triclinic MnFeP2O7 [P1] was studied in r2SCAN+U, where its magnetic moment per formula unit equals 0.00 μB.
Within HSE03, tetragonal PdNi4 [I4/m] is found to have a total spin moment of 3.72 μB per formula unit.
tetragonal Hg2Nb2O7 [I41md] was studied in DFT-r2SCAN, where its net magnetisation equals 0.00 μB per formula unit.
monoclinic InGa2Te3 [C2/m] was studied in vdW-DF3-opt2, where its total magnetic moment equals 0.00 μB/formula unit.